First-principles data

HSE06 gives the (001) BaRh2(P2O7)2 surface (P-1, No. 2) (terminated by O over O, from the bulk band edges) a valence band maximum below the vacuum level of 9.3 eV.

r2SCAN+SOC predicts that holes in Sr2PN3 (Cmce) has a Seebeck coefficient at 600 K and a carrier concentration of 1e+18 cm⁻³ of 655 μV/K, a Seebeck coefficient at 600 K and a carrier concentration of 1e+19 cm⁻³ of 458 μV/K, a Seebeck coefficient at 600 K and a carrier concentration of 1e+20 cm⁻³ of 268 μV/K and a Seebeck coefficient at 600 K and a carrier concentration of 1e+21 cm⁻³ of 110 μV/K.

AM05 gives VNbSiGe (Pmm2) a DOS within ~0.2 eV of E_F of 0.542 states/eV per atom and an average Fermi velocity of 4.354 10⁵ m/s.

r2SCAN+U predicts that KNpVCl6 (P-31c, No. 163) has a ⟨V_Bader⟩(K) of 22.4 Å³, a ⟨V_Bader⟩(Np) of 21.4 Å³, a ⟨V_Bader⟩(V) of 11.6 Å³ and a ⟨V_Bader⟩(Cl) of 34.4 Å³.

r2SCAN gives Mg2CdZnS4 (I-42m, No. 121) (remark: signs depend on the cell's orientation) a piezoelectric coefficient d14 of -7.9 pC/N and a piezoelectric coefficient d36 of -8.4 pC/N.

r2SCAN+rVV10 with HSE06 band edges gives the copper(001)–calcium tungstate (112) (scheelite structure) interface an electron injection barrier of 1.29 eV.

PET-OMat-S (machine-learned potential) predicts that UCoGa5 (P4/mmm) (+1% uniaxial strain along [001]) (remark: without LO-TO splitting) has a highest optical phonon frequency at Γ of 244 1/cm.

HSE06 gives SrRhTeO6 (P312) a calculated direct gap E_g^dir of 1.81 eV.